1. trigonal CaMn2Sb2 (P-3m1): r2SCAN linear response Curie-Weiss temperature from linear response -1319 K
2. tetragonal Mn2ZnGa (P4/mmm), transition: Curie: PBE linear response Curie-Weiss temperature from linear response 512 K, magnon band width W_mag (linear-response method) 195 meV, spin wave stiffness coefficient calculated by the linear-response method 297 meV Å²